Calculations on LiScPdSn (F-43m) with PBE yield a volume of the conventional unit cell of 278.9 Å³ and a number of formula units Z of 4. Calculations on tetragonal IrCu (No. 123) with r2SCAN yield a volume of the conventional unit cell (2 atoms) of 26.21 Å³. With r2SCAN+rVV10, we obtain for monoclinic TlGeICl₂ (No. 8) a volume of the conventional unit cell (Z = 2) of 332.1 Å³. With HSE12s, we obtain for tetragonal Ga₂ZnIr₃ (No. 123) a volume of the conventional unit cell (6 atoms) of 81.50 Å³ and a volume per atom of 13.58 Å³. Calculations on Ruddlesden–Popper Ta₂SrK₂O₇ with r2SCAN yield a volume of the conventional unit cell of 344.6 Å³ and a number of atoms in the cell of 24. Calculations on SnZnS2 (P-4m2) with PET-OMat-S (machine-learned potential) yield a volume of the conventional unit cell (Z = 1) of 105.9 Å³ and a volume per atom of 26.48 Å³. With HISS, we obtain for cubic CdNi₄Sc (No. 216) a volume of the conventional unit cell of 314.7 Å³ and a number of atoms in the cell of 24. With PET-OMat-S (machine-learned potential), we obtain for orthorhombic IrMoNb₂O₈ (No. 44) a volume of the conventional unit cell (24 atoms) of 291.0 Å³. With PET-OMAD-S (machine-learned potential), we obtain for orthorhombic GeSb₂SeTe₃ (No. 44) a volume of the conventional unit cell of 418.1 Å³, a number of formula units Z of 2 and a volume per atom of 29.86 Å³. With PBEsol, we obtain for GaAl4N5 (I-4) a volume of the conventional unit cell (20 atoms) of 213.1 Å³ and a volume per atom of 10.65 Å³. With HSE06+D3, we obtain for CdIn2SnAs4 (I-42m) a volume of the conventional unit cell (Z = 2) of 435.7 Å³ and a volume per atom of 27.23 Å³. Calculations on rhombohedral In₅P₄As (No. 160) with PET-MAD-S 1.6+D3(BJ) (machine-learned potential) yield a volume of the conventional unit cell (hexagonal axes) of 775.8 Å³ and a number of formula units Z of 3. Calculations on rhombohedral Ga₃In₂PAs₄ (No. 160) with LDA yield a volume of the conventional unit cell (hexagonal axes) of 714.7 Å³ and a number of formula units Z of 3. Calculations on orthorhombic AgAuLa₂Mg₄ (No. 38) with PET-OMAD-S (machine-learned potential) yield a volume of the conventional unit cell (Z = 2) of 390.1 Å³. With r2SCAN, we obtain for RbSiF5 (Pna21) a volume of the conventional unit cell (28 atoms) of 417.8 Å³. With r2SCAN, we obtain for trigonal Sc₂CH₂ (No. 164) a volume of the conventional unit cell of 53.85 Å³ and a number of formula units Z of 1. With PET-MAD-S 1.6 (machine-learned potential), we obtain for CaGeO₃ perovskite (No. 62) a volume of the conventional unit cell of 207.7 Å³, a number of formula units Z of 4 and a volume per atom of 10.38 Å³. With optB86b-vdW, we obtain for trigonal TiCl₂ (No. 164) a volume of the conventional unit cell of 57.57 Å³, a number of formula units Z of 1 and a volume per atom of 19.19 Å³. Calculations on VW4C5 (P-6m2) with PBE yield a volume of the conventional unit cell (10 atoms) of 102.2 Å³. Calculations on orthorhombic Ni₆Co₆W₂NbTa (No. 44) with PBEsol yield a volume of the conventional unit cell of 367.1 Å³ and a number of atoms in the cell of 32. Calculations on orthorhombic BiCdCaSrAs (No. 36) with r2SCAN+rVV10 yield a volume of the conventional unit cell of 585.0 Å³ and a number of atoms in the cell of 20. Calculations on monoclinic Pu₂NaKBr₈ (No. 10) with r2SCAN+U yield a volume of the conventional unit cell of 439.6 Å³ and a number of atoms in the cell of 12. Calculations on orthorhombic MnZrP (No. 62) with r2SCAN yield a volume of the conventional unit cell (12 atoms) of 177.7 Å³ and a volume per atom of 14.81 Å³. Calculations on monoclinic Mn₄LaB₄ (No. 13) with r2SCAN yield a volume of the conventional unit cell (18 atoms) of 211.3 Å³.